Calculated properties

Formula	Symmetry	Theory	Remark	Bulk over shear modulus	Longitudinal sound speed [km/s]	Transverse sound speed [km/s]	Mean sound speed [km/s]	Debye temperature [K]	Minimum lattice thermal conductivity [W/(m K)]
Mg5Pd4Al	P4/mmm	r2SCAN	metallic, and in good metals electrons carry most of the heat	2.83	4.76	2.33	2.62	308	0.82
La6Ge2Sb3Te	C2/m	r2SCAN+rVV10	metallic, and in good metals electrons carry most of the heat	2.03	3.94	2.15	2.40	222	0.44